DFT results

trigonal SnSi3 (#164)
functional: GFN1-xTB (tight binding)
conventional cell volume: 192.9 Å³
number of atoms in the cell: 8

trigonal TaMoC2 (#164)
functional: revTPSS
conventional cell volume: 43.95 Å³
number of atoms in the cell: 4
volume per atom: 10.99 Å³